Q: What does r2SCAN give for Y4PdSe3 (Cmmm)?
A: The unscreened plasma energy of free electrons is 2.88 eV, the least unscreened plasma energy over polarisations is 2.54 eV, the lowest plasmon is 12.53 eV, the sunlight absorbed by an opaque piece is 55 %, the daylight through a 10 nm film is 52 % and the width of hyperbolic range is 0.00 eV.

Q: What does r2SCAN give for La2YRh2 (P4/mbm)?
A: The unscreened plasma energy of free electrons is 2.63 eV, the least unscreened plasma energy over polarisations is 2.51 eV, the lowest plasmon is 10.54 eV, the sunlight absorbed by an opaque piece is 41 %, the daylight through a 10 nm film is 17 % and the width of hyperbolic range is 0.00 eV.

Task: estimate the r2SCAN result for PdPtZn (Pm).
Answer: unscreened plasma energy of free electrons 5.74 eV, least unscreened plasma energy over polarisations 4.81 eV, plasmonic quality −ε1/ε2 at 633 nm 0.53, sunlight absorbed by an opaque piece 33 %, daylight through a 10 nm film 26 % and width of hyperbolic range 0.00 eV

Task: estimate the r2SCAN result for YNi2Zn (P6_3/mmc, no. 194).
Answer: unscreened plasma energy of free electrons 4.47 eV, least unscreened plasma energy over polarisations 3.78 eV, lowest plasmon 13.16 eV, plasmonic quality −ε1/ε2 at 633 nm 0.18, sunlight absorbed by an opaque piece 37 % and daylight through a 10 nm film 25 %

Q: What does r2SCAN+rVV10 give for BiSb2Se4 (Cmcm, no. 63)?
A: The unscreened plasma energy of free electrons is 3.16 eV, the least unscreened plasma energy over polarisations is 2.72 eV, the lowest plasmon is 16.90 eV, the sunlight absorbed by an opaque piece is 44 %, the daylight through a 10 nm film is 17 % and the width of hyperbolic range is 0.04 eV.

Q: What does r2SCAN give for LiMgPdSn-type VCoRuSi?
A: The unscreened plasma energy of free electrons is 1.62 eV, the lowest plasmon is 20.76 eV, the sunlight absorbed by an opaque piece is 48 %, the daylight through a 10 nm film is 15 % and the mean interband ε2 from 800 to 2500 nm is 23.

Task: estimate the r2SCAN result for CaPd2Sb2 (I4/mmm).
Answer: unscreened plasma energy of free electrons 5.11 eV, least unscreened plasma energy over polarisations 4.57 eV, lowest plasmon 12.41 eV, plasmonic quality −ε1/ε2 at 633 nm 0.09, sunlight absorbed by an opaque piece 47 % and daylight through a 10 nm film 42 %

Q: What does r2SCAN give for Pt3Au5 (P2/m, no. 10)?
A: The unscreened plasma energy of free electrons is 6.84 eV, the least unscreened plasma energy over polarisations is 6.43 eV, the plasmonic quality −ε1/ε2 at 633 nm is 0.77, the sunlight absorbed by an opaque piece is 28 %, the daylight through a 10 nm film is 28 % and the width of hyperbolic range is 0.00 eV.